Simulation summary

| crystal | space group | system | theory | thermoelectric power (TEP) at 300 K with doping of 1e+18 per cubic centimetre [μV K⁻¹] | thermoelectric power (TEP) at 300 K with doping of 1e+19 per cubic centimetre [μV K⁻¹] | thermoelectric power (TEP) at 300 K with doping of 1e+20 per cubic centimetre [μV K⁻¹] |
|---|---|---|---|---|---|---|
| SmN | Fm-3m | electrons | hybrid DFT (HSE06) | -413 | -222 | -75 |